First-principles data

## strontium nickel tungstate [#87]
CHGNet 0.3.0 (machine-learned potential) results
conventional cell volume: 256.0 Å³
number of formula units Z: 2
volume per atom: 12.80 Å³

## hexagonal close-packed yttrium
LAK results
conventional cell volume: 70.44 Å³
number of atoms in the cell: 2
volume per atom: 35.22 Å³

## Cr2Mg2S5 [#36]
r2SCAN+rVV10 results
conventional cell volume: 2627 Å³
number of formula units Z: 16

## C3NbTa3 [#8]
PBEsol results
conventional cell volume (Z = 2): 170.1 Å³